First-principles data

According to r²SCAN+rVV10, SrCuThSe4 (P2_1/m) has a hull distance of 13 meV per atom, an atomization energy per atom of 4.93 eV per atom, a DOS at the Fermi level of 0.08 per eV per atom, a band-structure Sommerfeld coefficient γ_band of 1.26 mJ/(mol K²), a crystallographic density Dx of 6.71 g/cm3 and a formation energy with SOC of -1.608 eV per atom.
According to DFT-r2SCAN, wurtzite GeC (P6_3mc) has an average linear CTE at 300 K of 3.261 ppm/°C, a Grüneisen parameter at 300 K of 0.814, a CP(T = 300 K) of 32.72 J/(mol K) and an entropy at 298.15 K of 28.24 J/(mol K).
At the PBEsol+DMFT level, WCoNi6 (Fmmm) shows a Sommerfeld coefficient of 31.368 mJ/(mol K²).
At the PBEsol+DMFT level, Ta5Nb2 (I4/mmm) shows a Sommerfeld coefficient of 24.213 mJ/(mol K²).
According to DFT-r2SCAN, amorphous Fe77B15W8 (remark: a learned potential made the glass) has a S_vib at T = 300 K of 3.24 k_B per atom and a zero-point energy of 44.6 meV per atom.
At the DFT-r2SCAN level, Cu13CrGe3S16 (P-43n) shows a hull distance of 1 meV per atom, an atomization energy per atom of 3.87 eV per atom, a DOS at the Fermi level of 0.30 per eV per atom, a band-structure Sommerfeld coefficient γ_band of 23.8 mJ/(mol K²) and a crystallographic density Dx of 4.61 g/cm3.
At the DFT-r2SCAN level, CaCoZn11 (C2/m) shows a hull distance of 50 meV per atom, an atomization energy per atom of 1.91 eV per atom, a DOS at the Fermi level of 0.35 per eV per atom, a band-structure Sommerfeld coefficient γ_band of 10.7 mJ/(mol K²) and a crystallographic density Dx of 6.99 g/cm3.
According to PBEsol+DMFT, Ru4FeGa5 (P4/mmm) has a Sommerfeld coefficient of 40.65 mJ/(mol K²).
At the PET-OMAD-S (machine-learned potential) level, WRh2Al (P4/mmm) shows a minimum optical phonon frequency ω_min at the Γ point (imaginary modes negative) of 131.1 cm⁻¹, an average linear CTE at 300 K of 8.066 ppm/°C, a Grüneisen parameter at 300 K of 2.081, a CP(T = 300 K) of 93.12 J/(mol K) and an entropy at 298.15 K of 118.92 J/(mol K).
According to DFT-r2SCAN, MgZn2Ga (Cmcm) has a hull distance of 31 meV per atom, an atomization energy per atom of 1.97 eV per atom, a DOS at the Fermi level of 0.18 per eV per atom, a band-structure Sommerfeld coefficient γ_band of 1.68 mJ/(mol K²) and a crystallographic density Dx of 5.57 g/cm3.
At the DFT-r2SCAN level, LaRhPdGa2 (I-4m2) shows a hull distance of 41 meV per atom, an atomization energy per atom of 4.69 eV per atom, a DOS at the Fermi level of 0.60 per eV per atom, a band-structure Sommerfeld coefficient γ_band of 7.05 mJ/(mol K²) and a crystallographic density Dx of 8.48 g/cm3.
According to DFT-r2SCAN, Y3Sc4Ga4 (Immm) has a hull distance of 99 meV per atom, an atomization energy per atom of 4.13 eV per atom, a DOS at the Fermi level of 0.48 per eV per atom, a band-structure Sommerfeld coefficient γ_band of 12.4 mJ/(mol K²) and a crystallographic density Dx of 4.69 g/cm3.
At the PBEsol+DMFT level, NbWPd2Si2 (P2_1/m) shows a Sommerfeld coefficient of 5.772 mJ/(mol K²).
At the DFT-r2SCAN level, Y5Ga2Si2 (Cmce) shows a hull distance of 76 meV per atom, an atomization energy per atom of 4.68 eV per atom, a DOS at the Fermi level of 0.84 per eV per atom, a band-structure Sommerfeld coefficient γ_band of 17.82 mJ/(mol K²) and a crystallographic density Dx of 4.89 g/cm3.
According to PBEsol+DMFT, V3InN (Cmcm) has a Sommerfeld coefficient of 16.155 mJ/(mol K²).
At the r²SCAN+rVV10 level, amorphous Si0.73Ca0.27O1.73 (remark: a learned potential made the glass) shows a S_vib at T = 300 K of 1.89 k_B per atom and a zero-point energy of 94.6 meV per atom.
At the PBEsol+DMFT level, Ti2Cr2C3 (R-3m) shows a Sommerfeld coefficient of 15.029 mJ/(mol K²).
According to DFT-r2SCAN, MgCdSi2As4 (I-4) has an average linear CTE at 300 K of 4.906 ppm/°C, a Grüneisen parameter at 300 K of 0.630, a CP(T = 300 K) of 179.76 J/(mol K) and an entropy at 298.15 K of 245.28 J/(mol K).
According to DFT-r2SCAN, Li3Pb (Fm-3m) has a hull distance of 1 meV per atom, an atomization energy per atom of 2.27 eV per atom, a DOS at the Fermi level of 0.31 per eV per atom, a band-structure Sommerfeld coefficient γ_band of 2.96 mJ/(mol K²), a crystallographic density Dx of 5.12 g/cm3 and a formation energy with SOC of -0.416 eV per atom. When it is measured, the density is 5.06 g/cm³ (β-Li3Bi type, X-ray density, X-ray diffraction).
According to DFT-r2SCAN, Ti4CrCo3 (P4/mmm) has a hull distance of 18 meV per atom, an atomization energy per atom of 4.84 eV per atom, a DOS at the Fermi level of 0.55 per eV per atom, a band-structure Sommerfeld coefficient γ_band of 10.32 mJ/(mol K²) and a crystallographic density Dx of 6.43 g/cm3.
At the DFT-r2SCAN level, TiNbPtAl (Pmmm) shows a hull distance of 95 meV per atom, an atomization energy per atom of 5.78 eV per atom, a DOS at the Fermi level of 0.64 per eV per atom, a band-structure Sommerfeld coefficient γ_band of 6.00 mJ/(mol K²), a crystallographic density Dx of 9.49 g/cm3 and a formation energy with SOC of -0.686 eV per atom.
At the DFT-r2SCAN level, Sc3ZrRu (C2/m) shows a hull distance of 35 meV per atom, an atomization energy per atom of 5.09 eV per atom, a DOS at the Fermi level of 0.69 per eV per atom, a band-structure Sommerfeld coefficient γ_band of 8.15 mJ/(mol K²) and a crystallographic density Dx of 5.05 g/cm3.
At the DFT-r2SCAN level, Mg6Pd2Au (P4_2/mnm) shows a hull distance of 46 meV per atom, an atomization energy per atom of 2.91 eV per atom, a DOS at the Fermi level of 0.28 per eV per atom, a band-structure Sommerfeld coefficient γ_band of 5.94 mJ/(mol K²), a crystallographic density Dx of 5.69 g/cm3 and a formation energy with SOC of -0.485 eV per atom.
At the r²SCAN+U level, beta-MnTe2O5 shows a phonon entropy Sph(50 K) of 20.8 J/(mol K), a phonon entropy Sph(100 K) of 62.4 J/(mol K), a phonon entropy Sph(200 K) of 137.6 J/(mol K), a phonon entropy Sph(298 K) of 196.8 J/(mol K), a phonon entropy Sph(600 K) of 319.2 J/(mol K) and a phonon entropy Sph(1000 K) of 416.8 J/(mol K).
According to r²SCAN+rVV10, ZrTeSe4 (P2/m) has a heat capacity at 50 K and constant volume of 60.6 J/(mol K), a heat capacity at 100 K and constant volume of 111.0 J/(mol K), a heat capacity at 200 K and constant volume of 138.0 J/(mol K), a heat capacity at 298 K and constant volume of 144.0 J/(mol K), a heat capacity at 600 K and constant volume of 148.2 J/(mol K) and a heat capacity at 1000 K and constant volume of 149.4 J/(mol K).
According to DFT-r2SCAN, Na2Cu2CrSe4 (C2/m) has a hull distance of 37 meV per atom, an atomization energy per atom of 3.38 eV per atom, a DOS at the Fermi level of 0.31 per eV per atom, a band-structure Sommerfeld coefficient γ_band of 6.66 mJ/(mol K²) and a crystallographic density Dx of 5.02 g/cm3.
At the PBEsol+DMFT level, Cr2Rh3 (I4/mmm) (+6.75% shear strain between [110] and [001]) shows a Sommerfeld coefficient of 16.210 mJ/(mol K²).
At the PBEsol+DMFT level, CaRh2Zn2B (P4/mmm) shows a Sommerfeld coefficient of 5.340 mJ/(mol K²).
At the PET-OMat, harmonic, on a structure that the potential relaxed and DFT didn't level, CrRuTe3 (Pm) shows an upper-to-lower edge frequency ratio of the lowest phonon band gap (machine-learning potential, 1 if no gap) of 1, a zero-point energy from a machine-learned potential of 26.2 meV per atom and a vibrational entropy at 298 K from a machine-learning potential of 187.0 J/(mol K).
At the r²SCAN, harmonic, at constant volume level, LuHf3Be4Ge3Si (P-6m2) shows a CV(298 K) from r2SCAN harmonic phonons of 246 J/(mol K).
At the DFT-r2SCAN level, LiGeTaO5 (P2_1/c) shows a phonon entropy Sph(50 K) of 9.6 J/(mol K), a phonon entropy Sph(100 K) of 36.0 J/(mol K), a phonon entropy Sph(200 K) of 95.2 J/(mol K), a phonon entropy Sph(298 K) of 147.2 J/(mol K), a phonon entropy Sph(600 K) of 263.2 J/(mol K) and a phonon entropy Sph(1000 K) of 359.2 J/(mol K).
According to DFT-r2SCAN, Sc9MgHf2 (P4/mmm) has a hull distance of 89 meV per atom, an atomization energy per atom of 4.14 eV per atom, a DOS at the Fermi level of 1.00 per eV per atom, a band-structure Sommerfeld coefficient γ_band of 28.2 mJ/(mol K²), a crystallographic density Dx of 4.50 g/cm3 and a formation energy with SOC of 0.079 eV per atom.